Computed values

PBEsol+DMFT gives V2Mn (space group No. 139) a Sommerfeld coefficient of 4.053 mJ/(mol K²).

r²SCAN+rVV10 gives In6IrSe2S (space group P1) an E_hull of 126 meV/atom, a crystal binding energy relative to isolated atoms of 3.58 eV atom⁻¹, a density of states at the Fermi energy of 0.25 per eV per atom, an unenhanced Sommerfeld coefficient γ of 5.9 mJ/(mol K²), a ρ of 6.61 g cm⁻³ and a DFT+SOC formation energy of -0.379 eV atom⁻¹.